DFT results

At the r²SCAN level, Mg$_5$AgAu$_2$ [Pbam] shows an E$_{hull}$ of 45 meV per atom, a crystal binding energy relative to isolated atoms of 2.68 eV/atom, an electronic density of states at the Fermi level N(E$_F$) of 0.29 per eV per atom, a band-structure Sommerfeld coefficient γ$_{band}$ of 5.44 mJ/(mol K²), a volumetric mass density of 7.01 g/cm3 and a heat of formation with spin-orbit effects included of -0.400 eV/atom.

According to r²SCAN, ZrGaGe [Cmcm] has an E$_{hull}$ of 35 meV per atom, a crystal binding energy relative to isolated atoms of 4.74 eV/atom, an electronic density of states at the Fermi level N(E$_F$) of 0.40 per eV per atom, a band-structure Sommerfeld coefficient γ$_{band}$ of 2.85 mJ/(mol K²) and a volumetric mass density of 7.11 g/cm3.

At the r²SCAN level, Sr2MgRh3As4 [P-4m2] shows an E$_{hull}$ of 112 meV per atom, a crystal binding energy relative to isolated atoms of 4.16 eV/atom, an electronic density of states at the Fermi level N(E$_F$) of 0.47 per eV per atom, a band-structure Sommerfeld coefficient γ$_{band}$ of 11.1 mJ/(mol K²) and a volumetric mass density of 6.83 g/cm3.

According to r²SCAN, Zr4Cu2C [Fd-3m] has an E$_{hull}$ of 29 meV per atom, a crystal binding energy relative to isolated atoms of 5.84 eV/atom, an electronic density of states at the Fermi level N(E$_F$) of 0.65 per eV per atom, a band-structure Sommerfeld coefficient γ$_{band}$ of 10.71 mJ/(mol K²) and a volumetric mass density of 7.04 g/cm3.